DFT results

NaLi3MnH6 (R-3m) by r2SCAN -> net spin moment 0.00 μ_B/atom
BeAl4Te7 (P21) by HSEsol -> net spin moment 0.00 μ_B/atom
GeV2S7 (P-3m1) by r2SCAN+rVV10 -> net spin moment 0.00 μ_B/atom
SrMgAg2 (Pmma) by r2SCAN -> net spin moment 0.00 μ_B/atom